InTa$_{4}$ [C2/m, monoclinic] | r²SCAN | interband ε2 (3 eV): 17 | interband ε2 (5 eV): 14
LaScTaIr2 [I-4m2] | r²SCAN | reflectance (450 nm): 43 % | reflectance (550 nm): 50 % | reflectance (633 nm): 56 % | reflectance (650 nm): 55 %